First-principles data

According to DFT-PBEsol, intermetallic Ni$_7$Zn$_3$ (C2/m) has a cell parameter a of 12.72 Å, a b lattice parameter of 3.584 Å, a lattice parameter c of 4.969 Å and a ∠(a, c) of the conventional cell of 103.8 degrees. According to r2SCAN+D3(BJ), C$_2$I$_4$O$_2$Pt$_2$ (C2/c) has a cell parameter a of 10.67 Å, a b lattice parameter of 8.966 Å, a lattice parameter c of 13.02 Å, a theoretical density of 5.481 g/cm3, a mean nearest-neighbor separation of 1.879 Å and a ∠(a, c) of the conventional cell of 111.9 degrees.